DFT results

Formula; Space group; Functional; Remark; Result
Al₂La₂MgZn; Immm, orthorhombic; PBEsol; -; "unit cell volume 288.4 Å³; number of atoms in the cell 12"
OZn; F4̄3m, cubic; LDA; -; unit cell volume (Z = 4) 90.82 Å³
SrFeSi; P-6m2; r²SCAN; -; unit cell volume (Z = 1) 71.19 Å³
Pt₂SiSnZr₂; R3m, rhombohedral; r²SCAN; -; "unit cell volume (hexagonal axes) 366.0 Å³; number of formula units Z 3"
AlCu₂Se₄Tl; I4̄, tetragonal; PBEsol; -; unit cell volume (16 atoms) 370.2 Å³
Ba₂Ca₂Cu₃O₈; I4/mmm, tetragonal; r²SCAN; -; "unit cell volume 396.9 Å³; number of formula units Z 2"
Cu₂PS₄; I4̄2m, tetragonal; MACE-MPA-0 (machine-learned potential); -; unit cell volume (Z = 2) 273.9 Å³
AlCaHSi; P3̄m1, trigonal; r²SCAN+D3; -; "unit cell volume 138.5 Å³; number of atoms in the cell 8"
wolframite-type ScNbO4; P2/c; PBE; -; unit cell volume (Z = 2) 143.0 Å³
Al₂In₂Sb₅Sc; R3m, rhombohedral; PET-OMAD-S (machine-learned potential); -; "unit cell volume (hexagonal axes) 1940 Å³; number of atoms in the cell 60"
Rb2K3AtO6; C2/m; r²SCAN; -; "unit cell volume 449.0 Å³; number of atoms in the cell 24"
O₄STeZn₆; Cm, monoclinic; MACE-MPA-0 (machine-learned potential); -; unit cell volume (Z = 2) 371.2 Å³
Pt₂RuSi₅Ti; P3m1, trigonal; r²SCAN; -; unit cell volume (Z = 1) 143.2 Å³
BaAuGa; P213; r²SCAN+rVV10; -; "unit cell volume 332.4 Å³; number of atoms in the cell 12; volume per atom 27.70 Å³"
Ag₂Al₉Cu₄; P1̄, triclinic; PBEsol; -; "unit cell volume 220.6 Å³; number of formula units Z 1"
Cu2HgSnS4; Ama2; PBEsol; -; "unit cell volume 670.8 Å³; number of atoms in the cell 32"
FeRh₄Si₂; R3̄m, rhombohedral; r²SCAN; -; "unit cell volume (hexagonal axes) 286.2 Å³; number of formula units Z 3"
N₂NiOSr₃; P4/mmm, tetragonal; r²SCAN; not the ground state; "unit cell volume 125.8 Å³; number of atoms in the cell 7; volume per atom 17.97 Å³"
Al₂AsInP₂; Imm2, orthorhombic; PET-OMat-S (machine-learned potential); -; "unit cell volume 280.4 Å³; number of formula units Z 2; volume per atom 23.37 Å³"
Na2GeO3; Cmc21; AM05; -; "unit cell volume 339.0 Å³; number of atoms in the cell 24"
B2 AgCd; -; PBE+D3; -; unit cell volume (Z = 1) 38.20 Å³
CdO₂Sr; P3₁21, trigonal; r²SCAN; -; "unit cell volume (Z = 3) 214.8 Å³; volume per atom 17.90 Å³"
Cu3RuO6; R-3; r²SCAN+U; -; unit cell volume (hexagonal axes, 60 atoms) 616.8 Å³
B₅Nb₂Ta₂W; R3̄m, rhombohedral; PET-OMat-S (machine-learned potential); -; "unit cell volume (hexagonal axes) 360.1 Å³; number of atoms in the cell 30; volume per atom 12.00 Å³"
CrFe₄V₅; P4/mmm, tetragonal; rVV10; -; "unit cell volume 121.1 Å³; number of atoms in the cell 10; volume per atom 12.11 Å³"
Ba₃In₂O₄Te₂; Amm2, orthorhombic; r²SCAN+rVV10; -; "unit cell volume 555.5 Å³; number of formula units Z 2"
Br₆OsTl₂; Fm3̄m, cubic; LDA; -; "unit cell volume 965.0 Å³; number of formula units Z 4"
Hf₅Te₈; C2/m, monoclinic; MACE-MPA-0 (machine-learned potential); -; "unit cell volume 754.2 Å³; number of atoms in the cell 26; volume per atom 29.01 Å³"
HfVZrCrN4; Pmm2; r²SCAN; -; "unit cell volume 84.66 Å³; number of formula units Z 1"
Si5C2Ge3; R3m; PBEsol; -; "unit cell volume (hexagonal axes) 490.7 Å³; number of formula units Z 3"
half-Heusler CuMgSb; F4̄3m, cubic; HSE06; -; "unit cell volume 239.3 Å³; number of atoms in the cell 12"
In₂PtRu; Fm3̄m, cubic; r²SCAN+rVV10; -; "unit cell volume 268.8 Å³; number of formula units Z 4"